First-principles data

When the Hf-Pt-Al compound HfPtAl (P6̄2m, No. 189) is calculated with DFT (r2SCAN), the superconducting pairing gap is 0.59 meV, the relative width of the superconducting gap distribution is 24 %, the λ_L is 73 nm, the SC coherence length (ξ) is 69 nm, the γ (with electron-phonon mass enhancement) is 9.0 mJ/(K² mol of formula units) and the electronic density of states N(E_F) for both spin directions is 0.74 per eV per atom.
We ran DFT (r2SCAN) on Ti₂CN (P4/mmm, No. 123) and found that its superconducting pairing gap is 0.39 meV, its relative width of the superconducting gap distribution is 92 %, its λ_L is 40 nm, its SC coherence length (ξ) is 240 nm, its γ (with electron-phonon mass enhancement) is 4.4 mJ/(K² mol of formula units) and its electronic density of states N(E_F) for both spin directions is 0.31 per eV per atom.